Simulation summary

## Si(001)/TiSi(111) heterointerface with Ge atoms occupying Si sites, 1.12×10¹⁴ cm⁻²
r²SCAN results
remark: an idealized interface; this method failed its lab check
electron injection barrier at the contact: 0.37 eV
hole barrier height: 0.41 eV

## InGa4P2As3 (Imm2), -3% uniaxial strain along [010]
HSE06 results
average volume per atom: 22.4 Å³/atom

## Cu3ZnW4O16 (P1, #1)
r2SCAN+U results
largest atomic magnetic moment: 0.74 μ_B
magnetic polarization J: 0.00 T
energy of the lowest non-ferromagnetic order relative to the ferromagnetic state: -6 meV per magnetic atom

## Zr36Ni11BiN12 (Pm, #6), (011) surface, non-spin-polarized
r²SCAN results
remark: perhaps lowered by a distortion
surface energy per unit area: 1.49 J/m^2

## MgInGaS4 (I-4)
r²SCAN results
main component V_zz of the EFG tensor at Mg: 0.62 ×10²¹ V/m²
η_Q(Mg): 0.00
size of the Mg NMR quadrupolar coupling C_Q: 2.98 MHz
highest Mg NQR frequency: 0.895 MHz
main component V_zz of the EFG tensor at In: -1.60 ×10²¹ V/m²
η_Q(In): 0.00

## alpha-Pb3V2O8
r²SCAN results
stiffness matrix element C46: -2.4 GPa

## Ba2SrSeO6 (Fm-3m, #225)
r²SCAN results
number of 5p electrons per barium atom in filled states: 5.9
occupied Ba 5p band center relative to the valence band maximum: -10.99 eV
number of 4p electrons per selenium atom in filled states: 1.3
occupied Se 4p band center relative to the valence band maximum: -5.67 eV
number of 2p electrons per oxygen atom in filled states: 5.1
occupied O 2p band center relative to the valence band maximum: -1.96 eV

## CdIn2GeN4 (I-42m)
PET-OMat-S (machine-learned potential) results
lowest zone-center optical phonon frequency (negative if imaginary): 102.2 cm⁻¹

## Zn4Te3Se (P-43m, #215), antisite Se on the Zn sublattice, at the chemical potential limit most favorable to the defect
r2SCAN+rVV10 with HSE06 band edges results
charge-state +2 formation energy (E_F at the VB maximum): 1.85 eV
charge-state +1 formation energy (E_F at the VB maximum): 1.86 eV
charge-state 0 formation energy (E_F at the VB maximum): 2.12 eV
charge-state -1 formation energy (E_F at the VB maximum): 3.76 eV
charge-state -2 formation energy (E_F at the VB maximum): 5.08 eV

## MnNi4Ga (C2/m, #12)
r²SCAN results
density of electronic states at ε_F: 0.65 per eV per atom

## Mg2CuGe (P2_1/m, #11)
r²SCAN results
theoretical electronic band gap: 0.00 eV

## Rh2Zn13 (P-1, #2)
r²SCAN results
plasma frequency: 4.61 eV
rms band velocity at the Fermi level: 6.57 ×10⁵ m/s
product of electrical resistivity ρ and carrier mean free path λ: 16.3 ×10⁻¹⁶ Ω m²
smallest intraband plasma frequency: 4.22 eV
ħω_p (max): 5.03 eV
resistivity scaling figure of merit ρλ for the best axis: 13.9 ×10⁻¹⁶ Ω m²

## TiSn3S2Se6 (Cm, #8), two-dimensional crystal, 2 layers thick
r2SCAN+D3(BJ) results
cleavage energy E_cl: 0.32 J/m^2

## Cu3In3O8 (P2_1/c, #14)
r²SCAN results
remark: without LO-TO splitting
highest optical phonon frequency at Γ: 648 cm⁻¹

## Mn4Pd7Pt (P-1, #2)
r²SCAN results
average QTAIM charge of Mn: 0.87 e
average QTAIM charge of Pd: -0.40 e
average QTAIM charge of Pt: -0.69 e

## AgZn6Ga2 (Immm, #71)
r²SCAN results
density of electronic states at ε_F: 0.21 per eV per atom